Formula  Space group  Method  Remark  Result
CaPdCuZn  R3m  r2SCAN meta-GGA  -  unit cell volume (hexagonal axes) 233.7 Å³; number of atoms in the cell 12
NaSrV2O6  P4/mmm  PBE+U  -  volume of the unit cell (10 atoms) 113.0 Å³; volume per atom 11.30 Å³
Sn2Au2Ba  I4/mmm  r2SCAN meta-GGA  -  volume of the unit cell 265.0 Å³; number of atoms in the cell 10
FeLa3Mg  Pm-3m  WC  -  volume of the conventional unit cell 146.2 Å³; number of atoms in the cell 5
ZnCdGe2P4  I-4  r2SCAN meta-GGA  -  unit cell volume (16 atoms) 338.6 Å³; volume per atom 21.16 Å³
GaAl5Au3La3  Cm  r2SCAN meta-GGA  -  unit-cell volume 542.1 Å³; number of atoms in the cell 24
AlB2-type WB2  P6/mmm  revTPSS  -  conventional cell volume 26.17 Å³; number of formula units Z 1; volume per atom 8.725 Å³
AgSc2Si2  P4/mbm  r2SCAN+rVV10  -  unit cell volume (10 atoms) 176.4 Å³; volume per atom 17.64 Å³
Al3NPAs  P3m1  DFT (PBEsol)  -  unit-cell volume (6 atoms) 105.4 Å³
PtCo4Fe  P6/mmm  r2SCAN meta-GGA  -  conventional cell volume (Z = 1) 71.71 Å³
Ag2CaS2  P-3m1  PET-OMAD-S+D3(BJ) (machine-learned potential)  -  unit-cell volume 94.63 Å³; number of formula units Z 1; volume per atom 18.93 Å³
alpha-aluminum oxide  -  DFT (PBEsol)  -  unit cell volume (hexagonal axes) 256.9 Å³; number of formula units Z 6
TiZr2N  Immm  r2SCAN meta-GGA  -  unit cell volume (Z = 2) 135.4 Å³
Mn3O2F4  P-1  r2SCAN+U  -  unit cell volume (18 atoms) 209.7 Å³
Pd7Cs4H4  P-3m1  r2SCAN meta-GGA  -  cell volume 316.9 Å³; number of atoms in the cell 15; volume per atom 21.13 Å³
PdPt14Ga  Amm2  r2SCAN meta-GGA  -  unit-cell volume (Z = 2) 487.0 Å³
TiLuNO2  I212121  TM  -  cell volume V 226.8 Å³; number of atoms in the cell 20; volume per atom 11.34 Å³
K13Cu15Te14  P3  HSE06+D3  -  unit cell volume 1112 Å³; number of formula units Z 1; volume per atom 26.48 Å³
Pd31FeLa16B32C16  I-42m  r2SCAN meta-GGA  -  unit-cell volume 2575 Å³; number of formula units Z 2
SnReS2Se2  P-3m1  DFT-LDA  -  conventional cell volume (Z = 1) 121.1 Å³
Be2GeON2  P63mc  r2SCAN meta-GGA  -  volume of the unit cell 307.1 Å³; number of atoms in the cell 36
Au5AsS4  P-1  DFT (PBEsol)  -  cell volume 193.4 Å³; number of atoms in the cell 10
HoMgIn  P-62m  r2SCAN meta-GGA  -  unit cell volume 224.2 Å³; number of formula units Z 3; volume per atom 24.91 Å³
ZrTiAl6  P-6m2  DFT (PBEsol)  -  volume of the conventional unit cell 130.5 Å³; number of atoms in the cell 8
CuNiRh4  P3m1  DFT (PBEsol)  -  cell volume V (Z = 1) 77.15 Å³
Zn3O4  Fd-3m  PET-OMat-S (machine-learned potential)  -  volume of the conventional unit cell (56 atoms) 623.3 Å³
SnVO4  Cmmm  r2SCAN+U  -  conventional cell volume 131.2 Å³; number of formula units Z 2
Cd2Pd6B  Fm-3m  DFT (PBEsol)  -  unit cell volume 529.3 Å³; number of atoms in the cell 36; volume per atom 14.70 Å³
PdTeO4  C2/c  r2SCAN meta-GGA  -  unit cell volume (24 atoms) 392.6 Å³
MnW  Pm-3m  DFT (PBEsol)  not the ground state  volume of the conventional unit cell 26.18 Å³; number of atoms in the cell 2
MoGd3O6  R-3  DFT (PBE)  -  unit cell volume (hexagonal axes, 60 atoms) 888.0 Å³; volume per atom 14.80 Å³
In4NPAs2  Pm  PET-OMAD-S (machine-learned potential)  -  conventional cell volume 191.0 Å³; number of atoms in the cell 8